PBE predicts that MoTaCSi in R3m has a cell volume V (hexagonal axes, 12 atoms) of 163.5 Å³.

r²SCAN+rVV10 predicts that SnBiSe in P3m1, no. 156 has a cell volume V (6 atoms) of 180.9 Å³.

PBEsol predicts that ordered In0.25Ga0.75Sb in Amm2, no. 38 has a cell volume V (16 atoms) of 481.5 Å³ and a volume per atom of 30.09 Å³.

r²SCAN+U+rVV10 gives MgGeTeO6 in P321 a cell volume V (Z = 3) of 280.0 Å³ and a volume per atom of 10.37 Å³.